Simulation summary

- Sc2TiGeC [P4/mmm, No. 123]: HSE06 frequency of the lowest Γ-point optical mode (negative values denote imaginary frequencies) 99.92 1/cm
- Ba4N2HCl [R-3m, No. 166]: PBEsol frequency of the lowest Γ-point optical mode (negative values denote imaginary frequencies) 22.29 1/cm
- ScPbO2Cl [I4mm, No. 107]: SevenNet-l3i5 (machine-learned potential) frequency of the lowest Γ-point optical mode (negative values denote imaginary frequencies) -74.05 1/cm
- AlB2As3 [I-4m2, No. 119]: PBEsol frequency of the lowest Γ-point optical mode (negative values denote imaginary frequencies) 98.09 1/cm, Tr(κL)/3 at room temperature 81.16 W m-1 K-1, phonon thermal conductivity perpendicular to the c-axis at room temperature 94.29 W m-1 K-1, orientation-averaged phonon thermal conductivity at room temperature for isotopically pure material 82.64 W m-1 K-1
- Zn2SnSiO6 [R3]: r2SCAN frequency of the lowest Γ-point optical mode (negative values denote imaginary frequencies) 111.3 1/cm, direction-averaged optical dielectric constant 4.037, orientationally averaged refractive index in the long-wavelength limit 2.009, optical birefringence (extraordinary minus ordinary) -0.033
- In3AlN3As [Cm, No. 8]: PBEsol frequency of the lowest Γ-point optical mode (negative values denote imaginary frequencies) 44.61 1/cm
- LaNiO3 [Imma], +0.75% shear strain between [010] and [001]: PBEsol frequency of the lowest Γ-point optical mode (negative values denote imaginary frequencies) 81.77 1/cm
- Cu2In [Fd-3m, No. 227]: WC frequency of the lowest Γ-point optical mode (negative values denote imaginary frequencies) 54.20 1/cm
- Hg2AsI2 [P-1, No. 2]: r2SCAN+D3(BJ) frequency of the lowest Γ-point optical mode (negative values denote imaginary frequencies) 26.64 1/cm
- hexagonal Gd2O3 [P-3m1, No. 164], ε_biax = -2.4% in the (10-10) plane: PET-OMat-S (machine-learned potential) frequency of the lowest Γ-point optical mode (negative values denote imaginary frequencies) 102.6 1/cm
- CaScCu2Pb2 [P-3m1, No. 164]: HSE06 frequency of the lowest Γ-point optical mode (negative values denote imaginary frequencies) 58.01 1/cm
- VGeAs [I4mm, No. 107], constrained to the NbGeAs lattice: r2SCAN frequency of the lowest Γ-point optical mode (negative values denote imaginary frequencies) 109.5 1/cm
- HfPt4Se9Te [P3m1, No. 156], ε_biax = +0.8% in the (0001) plane: rVV10 frequency of the lowest Γ-point optical mode (negative values denote imaginary frequencies) 17.38 1/cm
- BaZn2AlSn [I4mm, No. 107]: SevenNet-0 (machine-learned potential) (remark: doubtful: it relaxed to a cell whose proportions differ from the given one's by over 8%) frequency of the lowest Γ-point optical mode (negative values denote imaginary frequencies) 41.34 1/cm
- HOF [P212121, No. 19], at 3 GPa: r2SCAN+D3(BJ) frequency of the lowest Γ-point optical mode (negative values denote imaginary frequencies) 103.1 1/cm
- TiF4 [Fdd2, No. 43]: r2SCAN frequency of the lowest Γ-point optical mode (negative values denote imaginary frequencies) 66.16 1/cm, direction-averaged optical dielectric constant 2.517, orientationally averaged refractive index in the long-wavelength limit 1.586